DFT results

[hybrid DFT (HSE06)] rhombohedral rubidium hexafluorotantalate(V) (RbTaF6) (space group R-3, #148): calculated E_gap = 8.6 eV
[SG4] PdInF6 (space group C2/m) (remark: doubtful: a missing or small moment may come from starting with too little spin, or none): calculated E_gap = 0.0 eV
[hybrid DFT (HSE06)] t-hafnium dioxide, +2.4% biaxial strain in the (100) plane: calculated E_gap = 6.3 eV [experimental value: unstrained HfO2 (phase not stated): band gap 5.8 eV (approximate)]
[DFT (PBEsol)] tetragonal NbO6Pb2Ti (space group P4/mmm, #123): calculated E_gap = 0.0 eV
[MN12-SX] tetragonal CuP2Zr (space group P4/nmm, #129), at 3 GPa: calculated E_gap = 0.0 eV
[HSEsol] HfCl2Br2 (space group P2/c): calculated E_gap = 4.6 eV
[hybrid DFT (HSE06)] monoclinic Cs3HoSc2Te6 (space group C2/m, #12) (remark: 4f levels left out): calculated E_gap = 1.6 eV
[DFT (r2SCAN)] SrCa5O6 (space group C2/m): calculated E_gap = 4.1 eV